formula, space group, method, result
trigonal SrMnSbO₆, "P312, No. 149", r²SCAN+U, nearest-neighbour Mn–O distance 1.89 Å; nearest-neighbour Sb–O distance 1.98 Å; nearest-neighbour Sr–O distance 2.53 Å
HoTmAg2Te4, Cmm2, r²SCAN+rVV10, nearest-neighbour Ag–Te distance 2.87 Å; nearest-neighbour Tm–Te distance 2.99 Å; nearest-neighbour Ho–Te distance 3.01 Å